DFT results

Ga1 Ir2 (space group No. 36) | r2SCAN meta-GGA | ε2 at 3 eV excluding the intraband (Drude) term 19 | ε2 at 5 eV excluding the intraband (Drude) term 9.0
YMg5Au6 (space group P2/m) | r2SCAN meta-GGA | unscreened free-electron (Drude) plasma energy 6.22 eV | smallest principal value of unscreened ħω_p 5.68 eV | lowest plasmon excitation energy 10.35 eV | plasmonic quality factor −ε1/ε2 at 633 nm 1.8 | opaque-surface solar absorptance α_sol 18 % | visible light transmittance of a 10 nm film 30 %
KHI2 (space group I4/mcm), +3% biaxial strain in the (001) plane, other dimensions held | vdW-DF3-opt1 | avg. in-plane stress (+ = tension) 1.059 GPa
Ca1 Pd5 (space group No. 191) | r2SCAN meta-GGA | unscreened free-electron (Drude) plasma energy 4.97 eV | smallest principal value of unscreened ħω_p 4.58 eV | lowest plasmon excitation energy 7.70 eV | plasmonic quality factor −ε1/ε2 at 633 nm 0.65 | opaque-surface solar absorptance α_sol 33 % | visible light transmittance of a 10 nm film 27 %